DFT results

r2SCAN predicts that scandium monoselenide (ScSe) (#194) has an average Bader volume of Sc of 12.7 Å³ and an average Bader volume of Se of 28.7 Å³.
r2SCAN predicts that Mg3Sc6O (#166) has an average Bader volume of Sc of 22.0 Å³, an average Bader volume of Mg of 20.0 Å³ and an average Bader volume of O of 12.7 Å³.
r2SCAN+rVV10 predicts that CsIn5Te8 (C2/m) has an average Bader volume of Cs of 39.9 Å³, an average Bader volume of In of 21.3 Å³ and an average Bader volume of Te of 42.6 Å³.
r2SCAN predicts that Rh2ZrMg (#123) has an average Bader volume of Mg of 5.5 Å³, an average Bader volume of Zr of 12.7 Å³ and an average Bader volume of Rh of 23.6 Å³.
r2SCAN gives Sn4AuSb (#63) an average Bader volume of Au of 25.3 Å³, an average Bader volume of Sn of 26.1 Å³ and an average Bader volume of Sb of 28.8 Å³.
r2SCAN+rVV10 gives CrFeRbTe3 (#11) an average Bader volume of Rb of 28.9 Å³, an average Bader volume of Fe of 14.5 Å³, an average Bader volume of Cr of 12.3 Å³ and an average Bader volume of Te of 40.6 Å³.
r2SCAN+U gives Mn2O3F (Amm2) an average Bader volume of Mn of 7.2 Å³, an average Bader volume of O of 11.6 Å³ and an average Bader volume of F of 10.9 Å³.
r2SCAN+rVV10 gives InTlBr3 (#14) an average Bader volume of Tl of 32.8 Å³, an average Bader volume of In of 23.0 Å³ and an average Bader volume of Br of 39.5 Å³.
r2SCAN gives vaesite (nickel disulfide) an average Bader volume of Ni of 10.4 Å³ and an average Bader volume of S of 17.9 Å³.
r2SCAN gives strontium thiogallate (SrGa2S4) (#70) an average Bader volume of Sr of 19.4 Å³, an average Bader volume of Ga of 12.4 Å³ and an average Bader volume of S of 30.0 Å³.
r2SCAN gives AgMgLa2 (#123) an average Bader volume of La of 28.8 Å³, an average Bader volume of Mg of 27.9 Å³ and an average Bader volume of Ag of 32.4 Å³.
r2SCAN predicts that IrFe6Ge (#166) has an average Bader volume of Fe of 11.0 Å³, an average Bader volume of Ir of 18.7 Å³ and an average Bader volume of Ge of 15.1 Å³.
r2SCAN predicts that Al2PdCa (#63) has an average Bader volume of Ca of 14.2 Å³, an average Bader volume of Pd of 33.4 Å³ and an average Bader volume of Al of 16.1 Å³.
r2SCAN predicts that VEuKO4 (#63) has an average Bader volume of K of 18.3 Å³, an average Bader volume of Eu of 18.7 Å³, an average Bader volume of V of 7.8 Å³ and an average Bader volume of O of 16.9 Å³.
r2SCAN+U predicts that Bi2NiRhO6 (P21/c) has an average Bader volume of Bi of 16.3 Å³, an average Bader volume of Ni of 8.8 Å³, an average Bader volume of Rh of 10.9 Å³ and an average Bader volume of O of 11.4 Å³.
r2SCAN+rVV10 predicts that La4AsS3 (Pm-3m) has an average Bader volume of La of 22.7 Å³, an average Bader volume of As of 33.1 Å³ and an average Bader volume of S of 28.9 Å³.